Computed values

Calculations on MnSnCl6 (space group P312) with WC (remark: not the ground state) yield a total spin moment per formula unit of 5.00 μB.
Calculations on Hf2ZrPbB5 (space group Cmmm) with r2SCAN yield a magnetic moment of 0.00 μB/formula unit.
Calculations on SmPtGe (space group Cmcm) with HSE06 yield a magnetic moment of 0.00 μB per formula unit.
Calculations on SrPb2Cr3O9 (space group Fmm2) with r2SCAN yield a magnetic moment of 0.00 μB/formula unit.